Within r2SCAN, amorphous Ta78Ni22 (remark: a learned potential made the glass; some cells are partly ordered) is found to have a harmonic lattice specific heat C<sub>V</sub> at 500 K of 0.160 kJ/(kg K) and a harmonic lattice specific heat C<sub>V</sub> at 600 K of 0.160 kJ/(kg K).